{"formula": "(110)-oriented Hf3NbO surface", "sg": "Pm-3m, no. 221", "case": "a half layer of Hf termination above HfNbO", "xc": "r2SCAN meta-GGA", "half the trace of the surface stress tensor (tensile positive) [N/m]": 2.2}
{"formula": "(10-12)-oriented EuGeZn surface", "sg": "P63/mmc, no. 194", "case": "ZnGe termination above 2 Eu", "xc": "r2SCAN meta-GGA", "half the trace of the surface stress tensor (tensile positive) [N/m]": 0.5}
{"formula": "YNiB4", "sg": "I4/mmm", "case": "(111) surface, ending in 3 B over 4 B", "xc": "r2SCAN meta-GGA", "half the trace of the surface stress tensor (tensile positive) [N/m]": 1.4}
{"formula": "LaRh3", "sg": "R-3m", "case": "(01-12) surface, ending in 3 Rh over La", "xc": "r2SCAN meta-GGA", "half the trace of the surface stress tensor (tensile positive) [N/m]": 2.3}